DFT results

r²SCAN run on ScTi₃O₆ (Ia-3) finished: mass density = 4.29 g/cm3, energy above the convex hull of competing phases = 72 meV per atom, atomisation energy per atom = 6.78 eV per atom, total DOS at the Fermi energy = 0.56 per eV per atom